formula, space group, functional, remark, result
Hf3Ru2Ir, P4/mmm, PBEsol, -, cell volume 100.2 Å³; number of formula units Z 1
Sr5CoP4, Cmcm, r2SCAN, -, cell volume 2498 Å³; number of atoms in the cell 80
AlBSO6, P1, HSE06, -, cell volume 130.3 Å³; number of formula units Z 1
BSe, Fmm2, rev-vdW-DF2, -, cell volume (16 atoms) 263.6 Å³
TiSi2O6, C222, RPBE, -, cell volume 291.2 Å³; number of formula units Z 2; volume per atom 16.18 Å³
Sc2NiPtSe7, Imma, PET-OMat-S (machine-learned potential), -, cell volume 956.6 Å³; number of atoms in the cell 44
KU2O6, Fm-3m, r2SCAN, -, cell volume 604.1 Å³; number of formula units Z 4
BiTe, Fm-3m, LAK, -, cell volume 291.3 Å³; number of atoms in the cell 8
RuPt2CoGe2, P-6m2, LDA, -, cell volume 80.56 Å³; number of formula units Z 1; volume per atom 13.43 Å³
Be3P2, P63mc, r2SCAN, -, cell volume 132.2 Å³; number of atoms in the cell 10
TaTiNb5Pd, Immm, PBEsol, -, cell volume 269.5 Å³; number of formula units Z 2
PbSi3CGe3, Pmm2, HSE06, -, cell volume 162.0 Å³; number of atoms in the cell 8
α-quartz SiO2, P3221, PET-OMAD-S (machine-learned potential), -, cell volume (Z = 3) 116.1 Å³
Bi24B2O39, P1, r2SCAN, -, cell volume 1044 Å³; number of formula units Z 1
ZrTa2C3, C2/m, MACE-MPA-0 (machine-learned potential), -, cell volume 281.2 Å³; number of formula units Z 4
Zn5Se3Te2, R3m, r2SCAN, -, cell volume (hexagonal axes) 751.0 Å³; number of formula units Z 3; volume per atom 25.03 Å³
Sn2SbBr, R-3m, PBE, -, "cell volume (hexagonal axes, Z = 3) 387.8 Å³"
CoNi4Al5, P4/m, MACE-MPA-0 (machine-learned potential), -, cell volume 119.3 Å³; number of formula units Z 1; volume per atom 11.93 Å³
C54 TiSi2, Fddd, PET-MAD-S 1.6 (machine-learned potential), -, cell volume (Z = 8) 332.5 Å³; volume per atom 13.85 Å³
Bi2O2Te, I4/mmm, PBE, -, cell volume 208.4 Å³; number of atoms in the cell 10
TiMo2Pt, Ama2, PBEsol, -, cell volume (Z = 4) 244.0 Å³
HfSi2GeO8, Immm, r2SCAN, -, cell volume 225.1 Å³; number of atoms in the cell 24
MnHgCl2, C2/m, SevenNet-0 (machine-learned potential), doubtful: it relaxed to a cell whose proportions differ from the given one's by over 8%, cell volume 248.1 Å³; number of atoms in the cell 8; volume per atom 31.02 Å³
Si5C, I-4m2, PBEsol, -, cell volume 195.8 Å³; number of formula units Z 2; volume per atom 16.32 Å³